Calculated properties

Within r2SCAN, Ti$_{8}$Cu$_{3}$Ag (P4/mmm, no. 123) is found to have a PDOS(E$_{F}$) of titanium 3d orbitals per eV per atom of Ti of 0.46, a PDOS(E$_{F}$) of copper 3d orbitals per eV per atom of Cu of 0.064 and a PDOS(E$_{F}$) of silver 4d orbitals per eV per atom of Ag of 0.041.
Within r2SCAN, Zn$_{6}$GaAl$_{12}$ (R$\bar{3}$, no. 148) is found to have a PDOS(E$_{F}$) of zinc 3d orbitals per eV per atom of Zn of 0.016, a PDOS(E$_{F}$) of gallium 4s orbitals per eV per atom of Ga of 0.11, a PDOS(E$_{F}$) of gallium 4p orbitals per eV per atom of Ga of 0.23 and a PDOS(E$_{F}$) of aluminum 3p orbitals per eV per atom of Al of 0.27.
Within r2SCAN, LiYbAlCl6 (P-31c) is found to have a principal EFG component V$_{zz}$ at the Al site of -0.009 ×10²¹ V/m², an EFG asymmetry parameter η at the Al site of 0.00, an Al quadrupolar coupling constant C$_{Q}$ (absolute value) of 0.032 MHz, a highest-frequency Al NQR line of 0.010 MHz, a principal EFG component V$_{zz}$ at the Cl site of 11.0 ×10²¹ V/m² and an EFG asymmetry parameter η at the Cl site of 0.55.
The (001) surface plane of LaYNiPd (Amm2, no. 38) (Y termination above Ni and, on the other side, La termination above Pd) was studied in r2SCAN, where its averaged surface energy E$_{surf}$ equals 0.89 J m⁻² and its average of the principal surface stresses (mean of both faces, tension positive) equals 1.3 N/m.
Within r2SCAN, beta-lithium gallate is found to have a Fröhlich polaron constant α of conduction electrons of 1.43, a polaronic binding energy of a conduction electron of 120 meV, a polaronic electron mass of 0.54 m₀, a hole Fröhlich coupling constant of 3.19 and a binding energy of the hole polaron of 277 meV.
YSc$_{2}$ZrAs$_{4}$ (P2/m, no. 10) was studied in r2SCAN (remark: metallic, and in good metals electrons carry most of the heat), where its ratio of bulk modulus to shear modulus equals 1.49, its P-wave velocity V$_{P}$ equals 5.76 km/s, its shear wave velocity equals 3.43 km/s, its average acoustic velocity equals 3.80 km/s, its Debye temperature equals 408 K and its minimum lattice thermal conductivity κ$_{min}$ equals 0.91 W/(m K).
Within r2SCAN, the (12$\bar{3}$0) surface plane of Cu$_{10}$Sb$_{3}$ (P6$_{3}$/m, no. 176) is found to have a surface energy σ of 0.67 J m⁻².
MnPd3Au2 (Cmmm) was studied in r2SCAN, where its unscreened Drude plasma energy equals 5.54 eV, its lowest bare plasma energy over all polarisations equals 5.27 eV, its plasmonic FOM (−Re ε/Im ε) at 633 nm equals 0.16, its solar absorptance α$_{s}$ (opaque) equals 38 %, its daylight transmittance of a 10 nm film equals 24 % and its average interband contribution to Im(ε) in the 800–2500 nm range equals 25.
Within r2SCAN+rVV10, CsLuZn$_{2}$Te$_{4}$ (P$\bar{3}$m1, no. 164) is found to have a total magnetic moment per atom of 0.00 μB/atom.
Within PBEsol, the (100) surface of NdScGe (I4/mmm) (6.4 Å film) is found to have a total magnetic moment per atom of 1.47 μB/atom.
BaSrTi2O6 (I4mm) was studied in r2SCAN, where its temperature coefficient of the conduction band edge at 300 K (fixed lattice) equals 0.35 meV/K, its zero-point shift ΔE$_{CBM}$ excluding lattice expansion equals -125 meV and its conduction band edge shift at 300 K (fixed lattice) equals -34 meV.
YMgRhCu (F$\bar{4}$3m, no. 216) was studied in r2SCAN, where its PDOS(E$_{F}$) of yttrium 4d orbitals per eV per atom of Y equals 1.02, its PDOS(E$_{F}$) of rhodium 4d orbitals per eV per atom of Rh equals 0.54 and its PDOS(E$_{F}$) of copper 3d orbitals per eV per atom of Cu equals 0.078.